Simulation summary

According to r2SCAN meta-GGA, ZnCr2Se4 in Fd-3m has a vibrational entropy at 50 K of 18.9 J/(mol K), a vibrational entropy at 100 K of 68.6 J/(mol K), a vibrational entropy at 200 K of 158.9 J/(mol K), a vibrational entropy at 298 K of 221.9 J/(mol K), a vibrational entropy at 600 K of 339.5 J/(mol K) and a vibrational entropy at 1000 K of 427.7 J/(mol K).